Simulation summary

When Cs3RbTl2H6 in P-3m1 is calculated with r2SCAN+rVV10, the mean Bader basin volume (Cs) is 39.8 Å³, the mean Bader basin volume (Rb) is 27.3 Å³, the mean Bader basin volume (Tl) is 38.2 Å³ and the mean Bader basin volume (H) is 13.6 Å³.
When LaMgAgSn2 in I-4m2 is calculated with r2SCAN, the mean Bader basin volume (La) is 25.9 Å³, the mean Bader basin volume (Mg) is 7.1 Å³, the mean Bader basin volume (Ag) is 25.6 Å³ and the mean Bader basin volume (Sn) is 34.6 Å³.
We ran r2SCAN on Al₂Ca₅ in Ibam, #72 and found that its mean Bader basin volume (Ca) is 18.7 Å³ and its mean Bader basin volume (Al) is 65.4 Å³.
We ran r2SCAN on Sc3Pt4Al in P4/mmm and found that its mean Bader basin volume (Sc) is 10.0 Å³, its mean Bader basin volume (Pt) is 24.8 Å³ and its mean Bader basin volume (Al) is 5.9 Å³.
When RhTi₃Zr₂ in R-3m, #166 is calculated with r2SCAN, the mean Bader basin volume (Zr) is 19.1 Å³, the mean Bader basin volume (Ti) is 14.9 Å³ and the mean Bader basin volume (Rh) is 27.1 Å³.
When CdSn2O2BrCl in Cm is calculated with r2SCAN+rVV10, the mean Bader basin volume (Cd) is 14.9 Å³, the mean Bader basin volume (Sn) is 24.3 Å³, the mean Bader basin volume (O) is 13.6 Å³, the mean Bader basin volume (Br) is 32.6 Å³ and the mean Bader basin volume (Cl) is 28.9 Å³.
We ran r2SCAN on InMg₃Pt₁₂ in P4/mmm, #123 and found that its mean Bader basin volume (Mg) is 4.9 Å³, its mean Bader basin volume (Pt) is 18.3 Å³ and its mean Bader basin volume (In) is 12.7 Å³.
When Ag₅BiS₆ in C2/m, #12 is calculated with r2SCAN, the mean Bader basin volume (Ag) is 18.0 Å³, the mean Bader basin volume (Bi) is 21.2 Å³ and the mean Bader basin volume (S) is 22.1 Å³.
We ran r2SCAN on CuLaPt₂Sc in I-4m2, #119 and found that its mean Bader basin volume (La) is 20.9 Å³, its mean Bader basin volume (Sc) is 11.0 Å³, its mean Bader basin volume (Pt) is 26.4 Å³ and its mean Bader basin volume (Cu) is 16.6 Å³.
When AgAu₂Ca₈ in Cm, #8 is calculated with r2SCAN, the mean Bader basin volume (Ca) is 21.8 Å³, the mean Bader basin volume (Ag) is 61.7 Å³ and the mean Bader basin volume (Au) is 61.8 Å³.
We ran r2SCAN+rVV10 on C₁₆H₁₁MnMoO₉S₂ in P-1, #2 and found that its mean Bader basin volume (Mn) is 9.1 Å³, its mean Bader basin volume (Mo) is 12.6 Å³, its mean Bader basin volume (H) is 6.4 Å³, its mean Bader basin volume (C) is 9.5 Å³, its mean Bader basin volume (O) is 17.9 Å³ and its mean Bader basin volume (S) is 23.5 Å³.
When KYCdBr6 in P-31c is calculated with r2SCAN+rVV10, the mean Bader basin volume (K) is 22.1 Å³, the mean Bader basin volume (Y) is 14.8 Å³, the mean Bader basin volume (Cd) is 17.0 Å³ and the mean Bader basin volume (Br) is 41.4 Å³.
When Y3RhPt2In3 in P-62m is calculated with r2SCAN, the mean Bader basin volume (Y) is 15.4 Å³, the mean Bader basin volume (Rh) is 22.8 Å³, the mean Bader basin volume (Pt) is 29.3 Å³ and the mean Bader basin volume (In) is 22.0 Å³.
When La3CoGa3Si2 in P-62m is calculated with r2SCAN, the mean Bader basin volume (La) is 22.2 Å³, the mean Bader basin volume (Co) is 17.0 Å³, the mean Bader basin volume (Ga) is 19.9 Å³ and the mean Bader basin volume (Si) is 25.7 Å³.
When CFeO₃ in C2/c, #15 is calculated with r2SCAN+U, the mean Bader basin volume (Fe) is 9.6 Å³, the mean Bader basin volume (C) is 2.9 Å³ and the mean Bader basin volume (O) is 12.2 Å³.
When InIrZr in P-62m, #189 is calculated with r2SCAN, the mean Bader basin volume (Zr) is 14.0 Å³, the mean Bader basin volume (Ir) is 24.4 Å³ and the mean Bader basin volume (In) is 18.2 Å³.
We ran r2SCAN+rVV10 on CrPSe₃ in Pnma, #62 and found that its mean Bader basin volume (Cr) is 10.6 Å³, its mean Bader basin volume (P) is 16.7 Å³ and its mean Bader basin volume (Se) is 26.8 Å³.
We ran r2SCAN on Ir₄LiSb₄Ta₃ in I-42m, #121 and found that its mean Bader basin volume (Li) is 3.5 Å³, its mean Bader basin volume (Ta) is 14.8 Å³, its mean Bader basin volume (Ir) is 24.3 Å³ and its mean Bader basin volume (Sb) is 23.0 Å³.
When CN₆O in Pnma, #62 is calculated with r2SCAN+rVV10, the mean Bader basin volume (C) is 4.2 Å³, the mean Bader basin volume (O) is 16.7 Å³ and the mean Bader basin volume (N) is 13.6 Å³.
We ran r2SCAN on Ba₂CaO₆Pt in Fm-3m, #225 and found that its mean Bader basin volume (Ba) is 22.9 Å³, its mean Bader basin volume (Ca) is 10.5 Å³, its mean Bader basin volume (Pt) is 10.8 Å³ and its mean Bader basin volume (O) is 13.3 Å³.
When O₅Rb₅U in C2/m, #12 is calculated with r2SCAN+U, the mean Bader basin volume (Rb) is 40.7 Å³, the mean Bader basin volume (U) is 14.1 Å³ and the mean Bader basin volume (O) is 17.9 Å³.
We ran r2SCAN+rVV10 on TeSe4 in Cc and found that its mean Bader basin volume (Te) is 27.7 Å³ and its mean Bader basin volume (Se) is 32.7 Å³.
We ran r2SCAN on InLa₆Sb in P4/mmm, #123 and found that its mean Bader basin volume (La) is 29.2 Å³, its mean Bader basin volume (In) is 40.9 Å³ and its mean Bader basin volume (Sb) is 41.0 Å³.
We ran r2SCAN+rVV10 on Cl₂CsF in P4/mmm, #123 and found that its mean Bader basin volume (Cs) is 35.9 Å³, its mean Bader basin volume (Cl) is 30.5 Å³ and its mean Bader basin volume (F) is 14.1 Å³.